Computed values

Calculations on Y7In2Se3 (C2/m) with r2SCAN yield a volume of the unit cell of 654.2 Å³ and a number of atoms in the cell of 24.
Calculations on InMnGaF6 (P312, #149) with r2SCAN yield a conventional cell volume (Z = 1) of 148.5 Å³.
Calculations on Sr2MnNF5 (C2/m, #12) with r²SCAN+U yield a unit cell volume (36 atoms) of 462.2 Å³.
With PBEsol, we obtain for CaPdO3 (P63/mmc, #194) a volume of the conventional unit cell of 124.7 Å³ and a number of formula units Z of 2.
With r²SCAN+rVV10, we obtain for Ba8AgO2 (C2/c) a cell volume (Z = 4) of 2240 Å³.
With r2SCAN, we obtain for Au7Ag2In2 (Immm, #71) a unit cell volume (Z = 2) of 417.8 Å³.
Calculations on Ti2Cu3Ag (P-6m2) with PET-OMAD-S (machine-learned potential) yield a unit-cell volume (6 atoms) of 82.32 Å³ and a volume per atom of 13.72 Å³.
Calculations on Cs5Rb6NaO12 (Pmm2, #25) with PBE+D3 yield a volume of the unit cell of 568.7 Å³ and a number of formula units Z of 1.